First-principles data

## CaB2O4 [P63]
LDA results
magnetic moment: 0.00 μB per formula unit

## η-carbide W<sub>4</sub>Co<sub>2</sub>C
r2SCAN results
magnetic moment: 1.86 μB per formula unit

## CoSbOF<sub>3</sub> [C2/m]
r2SCAN+U results
magnetic moment: 0.00 μB per formula unit

## CoIr3 [Imm2]
r2SCAN results
magnetic moment: 3.1 μB per formula unit

## VPd3 [Pm-3m]
r2SCAN results
magnetic moment: 0.00 μB per formula unit

## cubic perovskite CsHgF3 [Pm-3m]
HSE06 results
magnetic moment: 0.00 μB per formula unit

## MgMnN<sub>2</sub> [Pnma]
r2SCAN results
magnetic moment: 0.00 μB per formula unit

## WVO<sub>4</sub> [Cmmm]
PBEsol results
magnetic moment: 2.06 μB per formula unit

## CrNi<sub>5</sub> [P4/mmm]
PBEsol results
remark: another spin order may be lower
magnetic moment: 2.01 μB per formula unit

## BaCrS<sub>2</sub> [P4/nmm]
HSE06 results
remark: other calculations of this phase find no net moment
magnetic moment: 4.0 μB per formula unit

## V<sub>2</sub>GaO<sub>6</sub> [C2/m]
optB88-vdW results
remark: another spin order may be lower
magnetic moment: 1.00 μB per formula unit

## LuMnRh2 [Pmmm]
r2SCAN results
magnetic moment: 0.00 μB per formula unit

## BaMo<sub>2</sub>F<sub>8</sub> [Immm]
r2SCAN results
remark: not the ground state
magnetic moment: 6.00 μB per formula unit

## LuHfTaO<sub>6</sub> [Pna2<sub>1</sub>]
r2SCAN results
magnetic moment: 0.00 μB per formula unit

## LuCoC [P4<sub>2</sub>/mmc]
HSE06 results
remark: other calculations of this phase find no net moment
magnetic moment: 1.95 μB per formula unit

## AuSbTe [P3m1]
r2SCAN results
magnetic moment: 0.00 μB per formula unit

## Ge<sub>2</sub>SiS<sub>6</sub> [I-42d]
r2SCAN+rVV10 results
magnetic moment: 0.00 μB per formula unit

## BiMnVO<sub>5</sub> [P-1]
PBEsol results
magnetic moment: 0.00 μB per formula unit

## Ta<sub>2</sub>B<sub>9</sub> [P31m]
r2SCAN results
magnetic moment: 0.00 μB per formula unit

## NaLiWO<sub>4</sub> [Cc]
r2SCAN results
magnetic moment: 0.00 μB per formula unit

## Sr<sub>3</sub>GeO<sub>5</sub> [P4/ncc]
r2SCAN results
magnetic moment: 0.00 μB per formula unit

## TlPdRhF<sub>6</sub> [P312]
r2SCAN results
magnetic moment: 0.00 μB per formula unit

## Be<sub>2</sub>AlPN<sub>4</sub> [Pmn2<sub>1</sub>]
r2SCAN+rVV10 results
magnetic moment: 0.00 μB per formula unit

## MnFeB [C2/m]
r2SCAN results
magnetic moment: 0.00 μB per formula unit

## Ni<sub>2</sub>GeO<sub>4</sub>F<sub>2</sub> [Pnma]
r2SCAN+rVV10 results
remark: another spin order may be lower
magnetic moment: 2.00 μB per formula unit

## ZrSe [P6<sub>3</sub>/mmc]
r2SCAN+rVV10 results
magnetic moment: 0.00 μB per formula unit

## CsAlF4 [C2/c]
r2SCAN results
magnetic moment: 0.00 μB per formula unit

## HfVO<sub>4</sub> [P4/nmm]
HSE06 results
remark: another spin order may be lower
magnetic moment: 1.00 μB per formula unit

## Mg<sub>4</sub>VO<sub>5</sub> [R-3m]
r2SCAN results
magnetic moment: 0.00 μB per formula unit

## YPdGe<sub>2</sub> [Immm]
r2SCAN results
magnetic moment: 0.00 μB per formula unit

## CsV<sub>2</sub>OSe<sub>2</sub> [P4/mmm]
r2SCAN+rVV10 results
magnetic moment: 0.00 μB per formula unit

## ScC [Pmmn]
PBEsol results
magnetic moment: 0.00 μB per formula unit